Calculated properties

Q: What does PBEsol+DMFT give for HfRhZn2 (Cmm2)?
A: The Sommerfeld coefficient is 5.940 mJ/(mol K²).

Task: estimate the r2SCAN result for YCuGa6 (P4/mmm).
Answer: hull distance 23 meV per atom, cohesive energy per atom 3.45 eV/atom, D(E_F) 0.17 per eV per atom, bare linear specific-heat coefficient γ_b 3.12 mJ/(mol K²) and calculated density 6.64 g/cc

Task: estimate the r²SCAN+U result for EuNp(PO4)2 (P-1).
Answer: hull distance 0.0 meV per atom, D(E_F) 0.81 per eV per atom, bare linear specific-heat coefficient γ_b 22.8 mJ/(mol K²), calculated density 6.57 g/cc and total DOS at the Fermi energy calculated with SOC 0.82 per eV per atom

Q: What does r²SCAN+rVV10 give for Ca6Bi3O (Cmc21)?
A: The hull distance is 160 meV per atom, the cohesive energy per atom is 3.73 eV/atom, the D(E_F) is 0.31 per eV per atom, the bare linear specific-heat coefficient γ_b is 7.4 mJ/(mol K²), the calculated density is 4.45 g/cc and the formation energy with SOC is -1.335 eV/atom.

Task: estimate the r2SCAN result for CaZn11Ga (C2/m).
Answer: hull distance 61 meV per atom, cohesive energy per atom 1.76 eV/atom, D(E_F) 0.20 per eV per atom, bare linear specific-heat coefficient γ_b 6.1 mJ/(mol K²) and calculated density 6.82 g/cc

Q: What does r2SCAN give for FeCoGa2 (P4/mmm)?
A: The hull distance is 128 meV per atom, the cohesive energy per atom is 3.83 eV/atom, the D(E_F) is 0.34 per eV per atom, the bare linear specific-heat coefficient γ_b is 3.24 mJ/(mol K²) and the calculated density is 8.75 g/cc.

Q: What does r2SCAN give for CuAsO3 (R-3)?
A: The hull distance is 141 meV per atom, the cohesive energy per atom is 4.01 eV/atom, the D(E_F) is 0.09 per eV per atom, the bare linear specific-heat coefficient γ_b is 1.05 mJ/(mol K²) and the calculated density is 5.89 g/cc.

Task: estimate the PBEsol+DMFT result for FeNi2W (P4/mmm).
Answer: Sommerfeld coefficient 4.492 mJ/(mol K²)

Q: What does PBEsol+DMFT give for CrMoIr2 (P2/m) (using the CrFeIr2 cell parameters)?
A: The Sommerfeld coefficient is 7.928 mJ/(mol K²).

Task: estimate the r²SCAN+U result for BaV3O8 (P21/m).
Answer: heat capacity C_v at 50 K 47 J/(mol K), heat capacity C_v at 100 K 107 J/(mol K), heat capacity C_v at 200 K 182 J/(mol K), heat capacity C_v at 298 K 222 J/(mol K), heat capacity C_v at 600 K 271 J/(mol K) and heat capacity C_v at 1000 K 288 J/(mol K)

Task: estimate the r2SCAN result for Co3Ni12Ga (P4/mmm).
Answer: hull distance 21 meV per atom, cohesive energy per atom 4.61 eV/atom, D(E_F) 0.88 per eV per atom, bare linear specific-heat coefficient γ_b 33.3 mJ/(mol K²) and calculated density 9.19 g/cc

Task: estimate the r2SCAN result for LaAu3Ge (Cm).
Answer: hull distance 34 meV per atom, cohesive energy per atom 4.24 eV/atom, D(E_F) 0.42 per eV per atom, bare linear specific-heat coefficient γ_b 5.00 mJ/(mol K²), calculated density 12.26 g/cc and formation energy with SOC -0.636 eV/atom

Task: estimate the PBEsol+DMFT result for RhPt2Al2 (Cmmm).
Answer: Sommerfeld coefficient 2.805 mJ/(mol K²)

Q: What does r2SCAN give for amorphous Ni50Ta30B20 (remark: a learned potential made the glass)?
A: The total DOS at the Fermi level is 0.61 per eV per atom and the bare Sommerfeld coefficient is 1.7 ×10⁻⁴ k_B/K per atom.

Q: What does r2SCAN give for YScO2S (P4mm)?
A: The heat capacity C_v at 50 K is 14.5 J/(mol K), the heat capacity C_v at 100 K is 44.5 J/(mol K), the heat capacity C_v at 200 K is 83.0 J/(mol K), the heat capacity C_v at 298 K is 101.0 J/(mol K), the heat capacity C_v at 600 K is 117.5 J/(mol K) and the heat capacity C_v at 1000 K is 122.0 J/(mol K).

Task: estimate the r2SCAN result for RuIrSi2 (Cm).
Answer: hull distance 100 meV per atom, cohesive energy per atom 6.28 eV/atom, D(E_F) 0.30 per eV per atom, bare linear specific-heat coefficient γ_b 2.80 mJ/(mol K²), calculated density 11.22 g/cc and formation energy with SOC -0.581 eV/atom